DFT results

When rock-salt SrS (space group Fm-3m) is calculated with B3LYP (remark: without LO-TO splitting), the highest optical phonon frequency at Γ is 170 cm-1. In experiments on it, the zone-centre TO phonon is 194 cm⁻¹ (NaCl type).

When the 99Ru Mössbauer effect in orthorhombic Ru₄CrV₃ (space group Pmmm) is calculated with DFT (r2SCAN), the average isomer shift relative to Ru metal is 0.05 mm/s.

When H in an interstitial position (Hᵢ) in monoclinic silver metaphosphate (space group P2₁/c) (growth conditions most conducive to defect formation) is calculated with r2SCAN with HSE06 band edges, the formation energy (EF = Eg/2) is 1.03 eV.

When tetragonal Ag₂NbZr₃ (space group P4/mmm) is calculated with r2SCAN-L, the volume per atom is 20.5 A^3/atom.

We ran r2SCAN+rVV10 on monoclinic C₁₄H₁₀ClN₃Pt (space group C2/c) and found that its electron effective mass at 18° from the c axis is 3.5 m₀, its effective electron mass at 18° to the a* axis is 5.4 m₀ and its conduction-band effective mass along b is 5.9 m₀.

When a 2D sheet of monoclinic Bi₂Sb₂S₃Te₃ (space group Pm) (2-layer) is calculated with DFT (LDA), the surface EA is 4.87 eV.

When triclinic copper(II) nitrate (space group P1̄) is calculated with r2SCAN+U+rVV10, the theoretical electronic band gap is 1.66 eV.

We ran DFT (r2SCAN) on Al₂O₃ covered by Cu (remark: a learned potential made the glass) and found that its Φm of the separated electrode is 4.297 eV and its W_sep (unrelaxed) is 1.104 J/m2.